{"compound": "TiMo3C2N2", "space_group": "P-3m1", "method": "MACE-MPA-0 (machine-learned potential)", "cell volume [Å³]": 81.38, "number of formula units Z": 1}
{"compound": "CaTl2GeSe4", "space_group": "I-42m", "method": "MACE-MPA-0 (machine-learned potential)", "cell volume (Z = 2) [Å³]": 474.5}
{"compound": "AgMg2GaO4", "space_group": "I-42m", "method": "r2SCAN", "cell volume [Å³]": 202.0, "number of atoms in the cell": 16}
{"compound": "Sc4MnAl3", "space_group": "P4/mmm", "method": "r2SCAN", "cell volume (8 atoms) [Å³]": 154.1}